Calculated properties

Compound; Space group; Theory; Result
Na2PbCl4; I4/mmm; r2SCAN; "mass per unit volume 3.46 g/cm³; energy above the lowest-energy combination of other phases 43 meV atom⁻¹; E_coh per atom 3.21 eV atom⁻¹"
PrPt3Cd5; Amm2; r2SCAN; "mass per unit volume 11.35 g/cm³; energy above the lowest-energy combination of other phases 43 meV atom⁻¹; density of states at the Fermi energy 0.36 per eV per atom"